First-principles data

When NaLa₂FeO₆ (space group R3̄) is calculated with r²SCAN+U, the cell volume V (hexagonal axes) is 369.6 Å³ and the number of formula units Z is 3.
We ran r2SCAN on Mn₂NiSb (space group Pmn2₁) and found that its cell volume (8 atoms) is 120.1 Å³.
When tetragonal perovskite KNbO₃ is calculated with optB88-vdW, the unit-cell volume (Z = 1) is 65.84 Å³.
When MgSeO₃ (space group Pnma) is calculated with PBEsol, the volume of the conventional unit cell (20 atoms) is 224.8 Å³.
We ran PET-OMAD-S (machine-learned potential) on TiNbC₂ (space group P2/m) and found that its volume of the conventional unit cell (Z = 3) is 125.6 Å³.
When Y₃InO (space group P4/nmm) is calculated with r2SCAN, the volume of the unit cell (10 atoms) is 234.0 Å³.
We ran PBEsol on In₄AlPSb₄ (space group R3m) and found that its unit cell volume (hexagonal axes, 30 atoms) is 947.1 Å³.
We ran r²SCAN+rVV10 on PbCd₁₄Te₁₆ (space group P4̄2m) and found that its cell volume is 1085 Å³ and its number of formula units Z is 1.
When L21 Pd₂HfAl is calculated with AM05, the cell volume V (Z = 4) is 255.5 Å³ and the volume per atom is 15.97 Å³.
We ran SevenNet-l3i5 (machine-learned potential) on Ba₂Ag₂Al₂GaSn₃ (space group C2) and found that its unit cell volume (Z = 2) is 534.1 Å³.
When RbSn (space group P4₂/nnm) is calculated with r2SCAN, the volume of the unit cell is 886.6 Å³ and the number of atoms in the cell is 16.
We ran rMS-RPBEl on TlCdRhBr₆ (space group P312) and found that its unit cell volume (9 atoms) is 321.8 Å³ and its volume per atom is 35.76 Å³.
We ran r2SCAN on P₂O₅ (space group C2/c) and found that its cell volume (Z = 4) is 289.8 Å³.
When Mg2PtSn (space group P4/mmm) is calculated with vdW-DF3-opt2, the unit-cell volume (4 atoms) is 77.52 Å³ and the volume per atom is 19.38 Å³.
When ScTiAl₂O₆ (space group P3̄m1) is calculated with PBEsol, the unit cell volume is 101.0 Å³ and the number of atoms in the cell is 10.
When Rb₄LiSn₈TeBr₁₉ (space group P1) is calculated with HSEsol, the unit cell volume (33 atoms) is 1053 Å³.
We ran r2SCAN on Y₃FeAl₃Si₂ (space group P6̄2m) and found that its unit cell volume (9 atoms) is 172.0 Å³ and its volume per atom is 19.11 Å³.
When Mg₁₅Sn (space group P6̄m2) is calculated with r2SCAN, the conventional cell volume is 361.0 Å³ and the number of atoms in the cell is 16.
We ran SevenNet-l3i5 (machine-learned potential) on Ba₃SrPt₄In₈ (space group Cm) and found that its unit cell volume (32 atoms) is 876.9 Å³.
When Xe (space group Im3̄m) is calculated with r²SCAN+D4, the unit cell volume (2 atoms) is 126.8 Å³.
When NaAgGa₂Te₄ (space group I4̄) is calculated with r2SCAN, the cell volume V is 518.7 Å³, the number of formula units Z is 2 and the volume per atom is 32.42 Å³.
We ran r2SCAN on Ca₃Ni₆RuB₂ (space group R3̄m) and found that its unit cell volume (hexagonal axes) is 485.6 Å³ and its number of formula units Z is 3.
When Cu₄Ta₃NbO₁₂ (space group C2) is calculated with PBEsol, the unit cell volume (40 atoms) is 552.5 Å³.
We ran PBEsol on zinc blende CoN and found that its unit cell volume (8 atoms) is 73.87 Å³.
We ran r2SCAN on Hf₂Ge (space group I4/mcm) and found that its unit-cell volume (12 atoms) is 230.3 Å³ and its volume per atom is 19.19 Å³.
When AcIrB (space group Cmce) is calculated with PBE, the unit cell volume (Z = 8) is 493.0 Å³.
We ran PET-MAD-S 1.6 (machine-learned potential) on SnSiO₄ (space group I4̄) and found that its unit cell volume is 217.5 Å³, its number of formula units Z is 2 and its volume per atom is 18.12 Å³.
We ran PET-OMAD-S (machine-learned potential) on Ti₄Pd₃Pt (space group Fmm2) and found that its volume of the conventional unit cell is 481.4 Å³ and its number of atoms in the cell is 32.
We ran PBEsol on BaPbHfZrO₆ (space group Pmmm) and found that its conventional cell volume (10 atoms) is 142.8 Å³.
We ran r2SCAN on V8AlGa3 (space group Immm) and found that its conventional cell volume is 331.1 Å³ and its number of formula units Z is 2.
When Cd2SnSiBi4 (space group I-4) is calculated with PBEsol, the volume of the unit cell is 563.3 Å³, the number of formula units Z is 2 and the volume per atom is 35.21 Å³.
When beta-Y₂Si₂O₇ (space group C2/m) is calculated with r²SCAN0, the volume of the unit cell (22 atoms) is 283.1 Å³.